{"formula": "In2Se3", "sg": "P31m", "xc": "r²SCAN+rVV10", "E_f [eV per atom]": -0.65, "experiment": "In2Se3 (hexagonal): formation enthalpy = -326.4 kJ/mol (298 K)"}
{"formula": "Ce0.25Ca0.75Rh2", "sg": "Fd-3m", "case": "disordered solid solution", "xc": "r²SCAN", "mixing energy [meV/atom]": -21.6, "regular-solution coefficient of the mixing energy [eV per shared site]": -0.345, "net spin magnetic moment per atom [μ_B/atom]": 0.00, "D_calc [g cm⁻³]": 8.50, "(V − V_Vegard)/V_Vegard [%]": -0.2}
{"formula": "AgHS", "sg": "Ama2", "case": "(110) surface plane, 4.3 Å film", "xc": "LDA", "E_vac − E_CBM [eV]": 2.61}
{"formula": "MgNbRu2", "sg": "P4/mmm", "xc": "r²SCAN", "mean Mg Bader volume [Å³]": 4.9, "mean Nb Bader volume [Å³]": 13.4, "mean Ru Bader volume [Å³]": 21.1}
{"formula": "RuAl2", "sg": "Fddd", "case": "-1.5% uniaxial strain along [010]", "xc": "GGA-PBEsol", "cell volume per atom [Å3/atom]": 13.6}
{"formula": "DyN6Sm5", "sg": "C2/m", "xc": "r²SCAN shifted to the HSE06 gap", "static index of refraction (electronic only)": 3.46, "ε_∞": 12.0, "refractive index at 589 nm": 2.77, "double refraction at long wavelengths": 0.008, "birefringence (λ = 589 nm)": 0.005, "threshold energy for direct absorption of 1 per micrometer [eV]": 0.92}
{"formula": "PbSnAt4", "sg": "P2/m", "xc": "r²SCAN+rVV10", "hole mass 14° off the bc-plane normal [mₑ]": 0.44, "hole effective mass m_h* at 14° from [001] [mₑ]": 0.85, "hole eff. mass (b direction) [mₑ]": 1.0}
{"formula": "alpha-Al2O3", "sg": "R-3c", "case": "Ca on Al's site next to Mg on Al's site", "xc": "HSE", "binding energy E_b for Ca_Al[0] + Mg_Al[0] -> (Ca_Al-Mg_Al)[0] (isolated defects minus complex) [eV]": 0.91, "binding energy E_b for Ca_Al[0] + Mg_Al[-1] -> (Ca_Al-Mg_Al)[-1] (isolated defects minus complex) [eV]": 0.33, "binding energy E_b for Ca_Al[-1] + Mg_Al[-1] -> (Ca_Al-Mg_Al)[-2] (isolated defects minus complex) [eV]": -0.48}
{"formula": "YSi2", "sg": "Fm-3m", "xc": "PET-MAD-S 1.6 (machine-learned potential)", "E_f [eV per atom]": 0.25}
{"formula": "H8HfYb2", "sg": "Imm2", "xc": "r²SCAN", "cell volume per atom [Å3/atom]": 8.8}
{"formula": "B4Ba2CoIr2Rh", "sg": "C222", "xc": "r²SCAN", "min. optical phonon freq. at Γ (imag. as negative) [cm^-1]": 78.60}
{"formula": "EuKO3Pd", "sg": "C2/m", "xc": "HSE", "calculated electronic band gap [eV]": 2.03}